DFT results

Calculations on CuAgCdSiSe2Te2 [P1] with PET-MAD-S 1.6 (machine-learned potential) yield a cell volume (Z = 1) of 213.5 Å³.

With PBEsol, we obtain for cesium gold selenide (CsAu3Se2) [C2/m] a unit cell volume (Z = 2) of 355.8 Å³.

Calculations on holmium gallium sulfide (Ho3GaS6) [Cmc2_1] with r2SCAN yield a unit-cell volume (40 atoms) of 898.8 Å³.

Calculations on strontium copper fluoride (Sr2CuF6) [P2_1] with PBEsol yield a unit cell volume (Z = 2) of 269.6 Å³.

With r2SCAN+rVV10, we obtain for yttrium indium selenide (YInSe3) [R3m] a unit cell volume (hexagonal axes, Z = 3) of 429.9 Å³.

Calculations on Cd3Be3S5Se [P3m1] with PBEsol yield a volume of the conventional unit cell of 235.9 Å³ and a number of atoms in the cell of 12.

With r2SCAN, we obtain for perovskite strontium molybdenum trioxide [Pm-3m] a conventional cell volume (Z = 1) of 63.35 Å³.

With PBEsol, we obtain for cesium lithium gold sulfide (CsLiAu2S2) [Cmme] a conventional cell volume of 594.5 Å³ and a number of formula units Z of 4.

With r2SCANh, we obtain for Pr2Ti2O5S2 [I4/mmm] a volume of the conventional unit cell (22 atoms) of 347.8 Å³.

With r2SCAN, we obtain for D024 TiPt3 [P63/mmc] a unit cell volume of 241.9 Å³ and a number of formula units Z of 4.

Calculations on Sc4GeS2 [R-3m] with r2SCAN+rVV10 yield a volume of the unit cell (hexagonal axes) of 418.7 Å³, a number of formula units Z of 3 and a volume per atom of 19.94 Å³.

Calculations on CrSi2 [P6422] with r2SCAN yield a cell volume (Z = 3) of 104.2 Å³.